Simulation summary

r2SCAN predicts that FLa<sub>2</sub>NSe [#12] has an elastic constant (C44) of 48.3 GPa, an elastic constant (C55) of 28.0 GPa, an elastic constant (C66) of 12.9 GPa, an elastic constant (C15) of 10.1 GPa, an elastic constant (C25) of 5.0 GPa and an elastic constant (C35) of 5.6 GPa.
r2SCAN+rVV10 gives HfMn<sub>2</sub>Te<sub>4</sub> [#12] an elastic constant (C46) of 0.2 GPa.
r2SCAN+rVV10 gives Bi<sub>3</sub>In<sub>8</sub> [#12] an elastic constant (C46) of 3.4 GPa.
r2SCAN gives AlNi<sub>2</sub>Ta [#194] an elastic constant (C11) of 355 GPa, an elastic constant (C12) of 134 GPa, an elastic constant (C13) of 123 GPa, an elastic constant (C33) of 405 GPa and an elastic constant (C44) of 89.4 GPa.
r2SCAN predicts that Au<sub>2</sub>La<sub>2</sub>Y<sub>3</sub> [#12] has an elastic constant (C44) of 24.8 GPa, an elastic constant (C55) of 19.9 GPa, an elastic constant (C66) of 22.8 GPa, an elastic constant (C15) of -0.5 GPa, an elastic constant (C25) of 2.4 GPa and an elastic constant (C35) of 3.6 GPa.
r2SCAN predicts that Sc2AuGe [P21/m] has an elastic constant (C11) of 175 GPa, an elastic constant (C12) of 67.7 GPa, an elastic constant (C13) of 76.0 GPa, an elastic constant (C22) of 174 GPa, an elastic constant (C23) of 82.1 GPa and an elastic constant (C33) of 121 GPa.
r2SCAN predicts that In<sub>2</sub>La<sub>5</sub>Sn [#140] has an elastic constant (C11) of 84.9 GPa, an elastic constant (C12) of 22.6 GPa, an elastic constant (C13) of 34.7 GPa, an elastic constant (C33) of 41.3 GPa, an elastic constant (C44) of 25.6 GPa and an elastic constant (C66) of 27.1 GPa.
r2SCAN gives half-Heusler CoHfSb [#216] an elastic constant (C11) of 301 GPa, an elastic constant (C12) of 79.3 GPa and an elastic constant (C44) of 80.7 GPa.
r2SCAN predicts that CaMgPb [#62] has an elastic constant (C11) of 82.2 GPa, an elastic constant (C12) of 17.6 GPa, an elastic constant (C13) of 16.9 GPa, an elastic constant (C22) of 89.8 GPa, an elastic constant (C23) of 26.9 GPa and an elastic constant (C33) of 73.4 GPa.
r2SCAN+U predicts that AsCuNi<sub>2</sub>O<sub>6</sub> [#146] has an elastic constant (C11) of 344 GPa, an elastic constant (C12) of 151 GPa, an elastic constant (C13) of 124 GPa, an elastic constant (C33) of 296 GPa, an elastic constant (C44) of 83.3 GPa and an elastic constant (C14) of 12.5 GPa.
r2SCAN gives AgLa<sub>2</sub>Pt [#11] an elastic constant (C46) of 0.7 GPa.
r2SCAN gives Zr4C2BiAs [P-6m2] an elastic constant (C11) of 233 GPa, an elastic constant (C12) of 99.9 GPa, an elastic constant (C13) of 93.7 GPa, an elastic constant (C33) of 240 GPa and an elastic constant (C44) of 91.4 GPa.
r2SCAN+U predicts that CsO<sub>18</sub>P<sub>6</sub>VZn [#1] has an elastic constant (C44) of 37.4 GPa, an elastic constant (C55) of 23.3 GPa, an elastic constant (C66) of 16.3 GPa, an elastic constant (C14) of -2.6 GPa, an elastic constant (C15) of -4.8 GPa and an elastic constant (C16) of 1.8 GPa.
r2SCAN gives Ag<sub>2</sub>F<sub>8</sub>PdRu [#2] an elastic constant (C24) of -2.4 GPa, an elastic constant (C25) of 0.0 GPa, an elastic constant (C26) of -11.1 GPa, an elastic constant (C34) of -0.9 GPa, an elastic constant (C35) of -5.9 GPa and an elastic constant (C36) of -9.5 GPa.
r2SCAN+U predicts that AlTi2VO6 [P1] has an elastic constant (C24) of -13.6 GPa, an elastic constant (C25) of -18.7 GPa, an elastic constant (C26) of -2.3 GPa, an elastic constant (C34) of 3.5 GPa, an elastic constant (C35) of -4.5 GPa and an elastic constant (C36) of -0.8 GPa.
r2SCAN predicts that Cu<sub>4</sub>LaP<sub>3</sub> [#123] has an elastic constant (C11) of 209 GPa, an elastic constant (C12) of 48.0 GPa, an elastic constant (C13) of 86.2 GPa, an elastic constant (C33) of 131 GPa, an elastic constant (C44) of 43.1 GPa and an elastic constant (C66) of 44.5 GPa.